DFT results

Q: What does r2SCAN + spin-orbit coupling give for holes in CsCl-type IrGa (Pm-3m) (remark: The undoped crystal's own electrons and holes change the coefficient by 10 μV/K or more up to 10²¹ per cm³ at 300 K, up to 10²¹ at 600 K and up to 10²¹ at 900 K, and the second set's often at heavier doping and lower temperature too. Those values, of which some even have their sign reversed, hang on the overlap, and on giving electrons and holes the same relaxation time)?
A: The maximum power factor divided by relaxation time at 300 K is 0.0055 ×10¹⁰ W/(m K² s).